Calculated properties

compound, symmetry, method, D_calc [g/cc]
Li2FeSiO4, P21/m, r2SCAN+U, 3.53